Computed values

crystal  functional  remark  result
Ir(111) on Li3PO4(110) (lithiophosphate structure)  r2SCAN+rVV10  this method failed a lab check: a work of adhesion's change between two substrates  interface separation energy 0.70 J/m2; work of adhesion W_ad (at most 2γ_metal) 0.70 J/m2; equilibrium contact angle 139 °
Fd-3m Si(100) on P4/nmm WO3(001)  r2SCAN+rVV10  -  work of separation per unit area 1.57 J/m2; shortest film–substrate distance 1.66 Å; dipole potential step across the interface -1.05 eV
Mo(110) on Mo2N(001) (anti-anatase structure)  r2SCAN+rVV10  -  interface separation energy 4.32 J/m2; work of adhesion W_ad (at most 2γ_metal) 4.32 J/m2; equilibrium contact angle 73.7 °; interfacial distance 2.17 Å
rhombohedral KPrS2(10-14) on rhombohedral KYS2(10-14)  r2SCAN+rVV10  -  work of separation per unit area 1.07 J/m2; shortest film–substrate distance 2.79 Å; dipole potential step across the interface -0.174 eV
R-3m RbLuO2(0001) on P3121 GeO2(10-10)  r2SCAN+rVV10  -  work of separation per unit area 0.59 J/m2
orthorhombic NiB(010) on cubic ZnTe(110)  r2SCAN+rVV10  this method failed a lab check: work of separation  work of separation per unit area 0.904 J/m2
tetragonal Pa(110) on cubic Fe4N(111)  r2SCAN+rVV10  -  work of separation per unit area 4.12 J/m2; shortest film–substrate distance 2.34 Å; contact potential difference (CPD) -1.89 eV
P6/mmm LaGa2(0001) on Pnma BaCu2Se2(101)  r2SCAN+rVV10  this method failed a lab check: work of separation  work of separation per unit area 1.82 J/m2